* α-Tl₄CrI₆: HSE06 hybrid DFT maximum absolute local magnetic moment on Cr (atomic-sphere integration) 3.70 μ_B
* Be5PtTe6 in P42/mmc: r2SCAN meta-GGA cell volume per atom 23.2 Å³ per atom